We ran PBEsol on Ti3Co3Ge2Si in P-6 and found that its cell volume V (Z = 1) is 117.8 Å³.
We ran r²SCAN on NaInTe2 in C2 and found that its unit cell volume is 265.7 Å³ and its number of atoms in the cell is 8.
We ran r²SCAN on Pt3Ga2Al4 in I4/mmm and found that its volume of the unit cell (18 atoms) is 309.8 Å³ and its volume per atom is 17.21 Å³.
We ran MACE-MPA-0 (machine-learned potential) on Co3PdMn2 in P3m1 and found that its volume of the conventional unit cell is 71.89 Å³, its number of formula units Z is 1 and its volume per atom is 11.98 Å³.
We ran SevenNet-l3i5 (machine-learned potential) on ScAl3Ga4O12 in R3 and found that its unit-cell volume (hexagonal axes) is 586.8 Å³ and its number of formula units Z is 3.
When KAgPtF6 in P312 is calculated with r²SCAN, the unit cell volume (Z = 1) is 157.1 Å³.
When Li6Au in Cmcm is calculated with PBEsol, the unit-cell volume is 507.6 Å³, the number of atoms in the cell is 28 and the volume per atom is 18.13 Å³.
We ran r²SCAN on Bi2ZnB2O7 in Pba2 and found that its cell volume (Z = 4) is 585.6 Å³.
We ran WC on Cu6Sn in R-3m and found that its unit cell volume (hexagonal axes) is 272.3 Å³ and its number of formula units Z is 3.
We ran LDA on NbO2 in P6_3/mmc and found that its cell volume V is 71.53 Å³, its number of formula units Z is 2 and its volume per atom is 11.92 Å³.
When HfZr3CN3 in P3m1 is calculated with PBEsol, the unit cell volume is 95.52 Å³, the number of formula units Z is 1 and the volume per atom is 11.94 Å³.
When CuPt-ordered InAlP2 in R3m is calculated with SCAN+rVV10, the unit-cell volume (hexagonal axes) is 272.5 Å³, the number of atoms in the cell is 12 and the volume per atom is 22.71 Å³.
When CdI2 in R-3m is calculated with LDA, the unit cell volume (hexagonal axes) is 310.2 Å³ and the number of atoms in the cell is 9.
When WO3 in I-42d is calculated with HSEsol, the volume of the conventional unit cell (Z = 8) is 525.8 Å³ and the volume per atom is 16.43 Å³.
When SnS in P4/nmm is calculated with r2SCAN+rVV10, the unit cell volume (Z = 2) is 102.3 Å³.
When Li5ScCl8 in Cmmm is calculated with r²SCAN, the volume of the conventional unit cell is 551.9 Å³ and the number of formula units Z is 2.
When KLi2AlF6 in C2/m is calculated with PBE, the cell volume V is 279.8 Å³ and the number of atoms in the cell is 20.
We ran r2SCAN+rVV10 on C12H14N2O5 in P-1 and found that its unit cell volume (Z = 2) is 576.2 Å³.
We ran r²SCAN on fluorite-type CoSi2 in Fm-3m and found that its unit cell volume is 150.0 Å³ and its number of formula units Z is 4.
When Mg6GaAl in Amm2 is calculated with LDA, the unit cell volume is 317.1 Å³ and the number of atoms in the cell is 16.
When MgFe2O4 in P4122 is calculated with r2SCAN+U, the conventional cell volume is 294.3 Å³ and the number of atoms in the cell is 28.
When Cu2NiWS5 in P2_1/m is calculated with r2SCAN+rVV10, the volume of the conventional unit cell (Z = 4) is 587.5 Å³.
When MgZnO2 in R-3m is calculated with PBE, the unit cell volume (hexagonal axes) is 237.5 Å³ and the number of formula units Z is 6.
We ran MACE-MPA-0 (machine-learned potential) on Cu4As2Se in P-6m2 and found that its cell volume is 134.8 Å³, its number of formula units Z is 1 and its volume per atom is 19.25 Å³.